Computed values

[r2SCAN meta-GGA] ZrHfSi2O8 (Cmmm): unit-cell volume (24 atoms) = 245.1 Å³
[r²SCAN+SOC] Cs2PbF6 (P-3m1): unit-cell volume (9 atoms) = 178.8 Å³
[r2SCAN meta-GGA] Sr2Sn4SbAs3 (Cm): unit-cell volume (20 atoms) = 584.6 Å³
[r²SCAN+rVV10] Cs2CdGe4 (Imm2): unit-cell volume (Z = 2) = 547.5 Å³
[DFT (PBE)] ilmenite-type ZnSnO3: unit-cell volume (hexagonal axes) = 355.9 Å³, number of formula units Z = 6
[r²SCAN+rVV10] MgSb2O4 (P42/mbc): unit-cell volume = 422.5 Å³, number of atoms in the cell = 28
[r2SCAN meta-GGA] Au4Hf3O8 (R-3m): unit-cell volume (hexagonal axes, Z = 3) = 678.1 Å³
[DFT (PBE)] ordered Si0.75Ge0.25O2 (P-4m2): unit-cell volume = 218.7 Å³, number of atoms in the cell = 12
[DFT (PBEsol)] Sr3Y2Ag2O5Se2 (I4/mmm): unit-cell volume = 514.5 Å³, number of formula units Z = 2
[DFT (PBEsol)] Ga2Te5 (I4/m): unit-cell volume (14 atoms) = 421.9 Å³, volume per atom = 30.14 Å³
[PBE0] Cs2HfF6 (P-3m1): unit-cell volume = 184.6 Å³, number of formula units Z = 1
[DFT (PBEsol)] Cs3BiSbBr9 (P3m1): unit-cell volume = 526.1 Å³, number of formula units Z = 1
[r2SCAN meta-GGA] MgNi2Ga (Fm-3m): unit-cell volume = 200.1 Å³, number of atoms in the cell = 16, volume per atom = 12.51 Å³
[PET-OMat-S (machine-learned potential)] Ba2CrO3F (P4/nmm): unit-cell volume (Z = 2) = 228.7 Å³
[r2SCAN meta-GGA] ThRh3B (Pm-3m): unit-cell volume = 76.90 Å³, number of atoms in the cell = 5
[DFT (PBEsol)] CrHfC2 (I4_1/amd): unit-cell volume = 166.4 Å³, number of atoms in the cell = 16
[DFT (PBE)] SnSi3O8 (C2/m): unit-cell volume = 217.6 Å³, number of formula units Z = 2, volume per atom = 9.068 Å³
[r2SCAN meta-GGA] GaAlO3 (P2_1/m): unit-cell volume (20 atoms) = 198.8 Å³
[optB88-vdW] Ag2LaInSi (I4mm): unit-cell volume (Z = 2) = 223.7 Å³
[r2SCAN meta-GGA] Cr2CN (Pmm2): unit-cell volume (Z = 1) = 32.24 Å³
[r2SCAN meta-GGA] Ta3N2 (Pmn2_1): unit-cell volume (80 atoms) = 981.6 Å³
[PET-OMat-S (machine-learned potential)] Ta2NbMoP4 (P3m1): unit-cell volume = 125.0 Å³, number of formula units Z = 1
[r2SCAN meta-GGA] Ba3ZnAlSn2 (Imm2): unit-cell volume (Z = 2) = 499.5 Å³
[OFR2] MgZrPdCu (F-43m): unit-cell volume = 263.3 Å³, number of atoms in the cell = 16, volume per atom = 16.45 Å³
[DFT (PBEsol)] La3GaB (C2/m) (remark: doubtful: a reported test of magnetic order or of stability may not show what is said of it): unit-cell volume = 494.0 Å³, number of formula units Z = 4, volume per atom = 24.70 Å³
[optB86b-vdW] Sn4AsSbBr2 (P2/m): unit-cell volume = 239.4 Å³, number of formula units Z = 1
[r2SCAN meta-GGA] CoNiCu3 (Imm2): unit-cell volume = 111.7 Å³, number of atoms in the cell = 10
[DFT-LDA] rocksalt LiI: unit-cell volume (8 atoms) = 195.8 Å³, volume per atom = 24.48 Å³
[r2SCAN meta-GGA] MgIr4B4 (P42/n): unit-cell volume (Z = 2) = 226.8 Å³, volume per atom = 12.60 Å³
[PET-MAD-S 1.6 (machine-learned potential)] KTaO3 (Pm-3m): unit-cell volume (Z = 1) = 63.71 Å³
[r²SCAN+rVV10] ScSn3F9 (R-3): unit-cell volume (hexagonal axes) = 1311 Å³, number of formula units Z = 6
[r²SCAN+U] ilmenite-type CuVO3 (R-3): unit-cell volume (hexagonal axes) = 296.1 Å³, number of atoms in the cell = 30, volume per atom = 9.870 Å³